Q: What does r²SCAN give for hexagonal LaPt$_{2}$Ga in P6$_{3}$/mmc, #194?
A: The calculated energy gap is 0.00 eV.

Task: estimate the r²SCAN+U result for the calcium terbium titanium oxide Ca3TbTi4O12 in #6.
Answer: ΔE$_{f}$ -3.50 eV/atom

Q: What does r²SCAN with HSE06 band edges give for an Al antisite on the Y site in YAP (YAlO$_{3}$)?
A: The FWHM at 300 K of the luminescence from hole capture by a centre of charge -1 is 0.83 eV.

Task: estimate the r²SCAN+rVV10 result for Ta$_{0.64}$Ba$_{0.36}$O$_{1.96}$ glass (remark: a learned potential made the glass).
Answer: Cahill minimum lattice thermal conductivity at 300 K 0.62 W/(m·K), Cahill–Pohl κ$_{min}$(T → ∞) 0.65 W/(m·K), P-wave velocity V$_{P}$ 3.64 km s⁻¹ and transverse sound speed c$_{T}$ 1.88 km s⁻¹